At the VASP (PBEsol) level, germanium alloyed with 40% silicon and grown at 900 °C with 10^19.33 gallium atoms per cubic centimeter shows a log10 of the p-type carrier density in 1/cm³ of 19.34, a solid solubility as log10(atoms/cm³) of 20.77 and a μ − μ_sat of -0.616 eV.
At the VASP (PBEsol) level, 10^19 cm⁻³ Mg-doped GaSe from growth at 650 °C and anion share 1 shows a log10 of the p-type carrier density in 1/cm³ of 18.68 and a log₁₀ of the concentration of compensating charges in cm⁻³ of 18.29.
According to HSE06 defect energies with mass action, WS2, doped with 10^20.6 cm⁻³ Nb, grown at 1100 °C with anion share 0.75 has a log10 of the p-type carrier density in 1/cm³ of 20.60 and a μ − μ_sat of -0.0189 eV.
According to VASP (PBEsol), cadmium-doped CuInSe2 with a dopant concentration of 10^17.9 cm⁻³, annealed at 400 °C after growth at 750 °C, an anion share of 1, a copper share of 1 and a hydrogen partial pressure of 10^−2 bar has a log10 of the p-type carrier density in 1/cm³ of 20.93, a log₁₀ of the concentration of compensating charges in cm⁻³ of 20.1 and a μ − μ_sat of -0.800 eV.